| Compound | Symmetry | Theory | Result |
|---|---|---|---|
| BiVO₄ | P4/nbm, #125 | PET-OMAD-S (machine-learned potential) | cell volume V (Z = 2) 149.7 Å³; volume per atom 12.47 Å³ |
| CoP2 | P21/c | PBE+D3 | cell volume V 151.8 Å³; number of formula units Z 4 |
| InBr₂ | Pnna, #52 | HSE06+D3 | cell volume V (24 atoms) 853.9 Å³ |
| LaMn2Si2 | I4/mmm | GGA-PBEsol | cell volume V 164.7 Å³; number of atoms in the cell 10; volume per atom 16.47 Å³ |
| AgAuSe | Cmcm | r²SCAN | cell volume V (12 atoms) 285.7 Å³ |
| HfW₂GaC₂ | P6₃/mmc, #194 | r²SCAN | cell volume V (12 atoms) 153.8 Å³ |
| TmZn₃ | Pnma, #62 | r²SCAN | cell volume V (16 atoms) 278.7 Å³ |
| Cd₂TiO₄ | Pbam, #55 | SevenNet-l3i5 (machine-learned potential) | cell volume V (14 atoms) 173.3 Å³ |
| Sc₂WN₄ | Imma, #74 | r²SCAN | cell volume V 693.8 Å³; number of atoms in the cell 56; volume per atom 12.39 Å³ |
| SiO₂ | C2/m, #12 | r²SCAN | cell volume V (18 atoms) 147.0 Å³; volume per atom 8.165 Å³ |
| NdMn2Si2 | I4/mmm | PET-OMat-S (machine-learned potential) | cell volume V (10 atoms) 164.6 Å³; volume per atom 16.46 Å³ |
| Hg₂Zn₂OF₆ | Fd3̄m, #227 | r²SCAN | cell volume V 1133 Å³; number of atoms in the cell 88 |
| PoTeCl₂ | C2/m, #12 | rVV10 | cell volume V 486.8 Å³; number of formula units Z 4 |
| Fe₅Sb₄ | P6₃/mmc, #194 | r²SCAN | cell volume V (Z = 2) 318.4 Å³ |
| BaMgIn3Ga | P3m1 | MACE-MPA-0 (machine-learned potential) | cell volume V (Z = 1) 168.7 Å³ |
| Mg(BF₄)F | C2/c, #15 | r²SCAN | cell volume V (Z = 4) 323.4 Å³ |